Simulation summary

1. Fe$_{6}$NiGaN$_{2}$ in Fm$\bar{3}$m: SOGGA (remark: doubtful: the result may owe much to the strain of another method's geometry) spin polarization near the Fermi level -39.19 %, largest local spin magnetic moment μ$_{spin}$ 2.024 μ_B
2. Mn$_{3}$Cr$_{3}$Fe$_{5}$Si$_{5}$ in R3m: TM (remark: doubtful) spin polarization near the Fermi level 66.14 %, largest local spin magnetic moment μ$_{spin}$ 2.568 μ_B